DFT results

wolframite NbInO4
functional: r2SCAN+rVV10
unit cell volume: 144.0 Å³
number of formula units Z: 2
volume per atom: 12.00 Å³

SiC [No. 4]
functional: DFT (r2SCAN)
unit cell volume: 422.8 Å³
number of atoms in the cell: 40

calcite-type MnCO3
functional: r2SCAN+U
unit cell volume (hexagonal axes, Z = 6): 309.3 Å³

Sr2TeSe2 [I4/mmm]
functional: DFT (r2SCAN)
unit cell volume (Z = 2): 312.0 Å³
volume per atom: 31.20 Å³

GeSi2O6 [No. 21]
functional: DFT (LDA)
unit cell volume: 259.3 Å³
number of formula units Z: 2
volume per atom: 14.40 Å³

Pt2SnSTe2Se3 [No. 8]
functional: r2SCAN+D3(BJ)
unit cell volume: 445.0 Å³
number of atoms in the cell: 18
volume per atom: 24.72 Å³

Cs2PtF4Cl2 [I4/mmm]
functional: DFT (PBEsol)
unit cell volume (Z = 2): 405.5 Å³

Mg4SnGeO8 [P3m1]
functional: SCAN+rVV10
unit cell volume (14 atoms): 158.8 Å³

Tl4AuRb [No. 51]
functional: DFT (r2SCAN)
unit cell volume: 377.5 Å³
number of atoms in the cell: 12
volume per atom: 31.46 Å³

WTa7 [No. 115]
functional: DFT (r2SCAN)
unit cell volume: 145.8 Å³
number of atoms in the cell: 8
volume per atom: 18.23 Å³

orthorhombic TlI
functional: r2SCAN+rVV10
unit cell volume (8 atoms): 308.1 Å³

cubic TiSrO3 [No. 221]
functional: AM05
unit cell volume (Z = 1): 59.52 Å³
volume per atom: 11.90 Å³

1T-TiTe2 [P-3m1]
functional: HSE06+D3(BJ)
unit cell volume (3 atoms): 73.34 Å³
volume per atom: 24.45 Å³

PbIn2CaCl6 [No. 146]
functional: PET-MAD-S 1.6 (machine-learned potential)
unit cell volume (hexagonal axes, 30 atoms): 962.2 Å³
volume per atom: 32.07 Å³

InV4C2As [No. 187]
functional: DFT (r2SCAN)
unit cell volume: 100.1 Å³
number of formula units Z: 1

Au5K [No. 191]
functional: PET-OMat-S (machine-learned potential)
unit cell volume (6 atoms): 133.2 Å³